First-principles data

r²SCAN+rVV10 gives BiSn2Sb2 (R-3m, rhombohedral) an energy above hull of 44 meV/atom, a cohesive energy of 2.98 eV/atom, a states at Fermi level of 0.45 per eV per atom, an unenhanced Sommerfeld coefficient of 5.35 mJ/(mol K²), a density of 7.72 g/cm³ and a formation energy with spin-orbit coupling of 0.036 eV/atom.